Calculated properties

[PBEsol] EuSi2 (I4_1/amd): current weighted mean free path at 300 K = 8.1 nm, size of the currents spin polarisation = 0.0 %
[PBEsol] Ba2YIrO6 (Fm-3m): current weighted mean free path at 300 K = 6.0 nm, currents spin polarisation towards the majority = -100 %
[PBEsol] Mn7Pd9 (I4/mmm): current weighted mean free path at 300 K = 33 nm, currents spin polarisation towards the majority = -46 %